First-principles data

1. Mn4SnS8 [R-3m]: DFT (r2SCAN) elastic constant (C11) 105 GPa, elastic constant (C12) 28.5 GPa, elastic constant (C13) 20.9 GPa, elastic constant (C33) 49.9 GPa, elastic constant (C44) 24.8 GPa, elastic constant (C14) -2.7 GPa
2. Pd4AgAl [P4/mmm]: DFT (r2SCAN) elastic constant (C11) 224 GPa, elastic constant (C12) 109 GPa, elastic constant (C13) 146 GPa, elastic constant (C33) 192 GPa, elastic constant (C44) 81.8 GPa, elastic constant (C66) 48.4 GPa
3. AgCuPtO4 [C2/m]: DFT (r2SCAN) elastic constant (C46) 12.9 GPa
4. C9H9NO3S [P-1]: r2SCAN+rVV10 elastic constant (C11) 13.8 GPa, elastic constant (C12) 11.6 GPa, elastic constant (C13) 9.4 GPa, elastic constant (C22) 28.0 GPa, elastic constant (C23) 12.0 GPa, elastic constant (C33) 30.6 GPa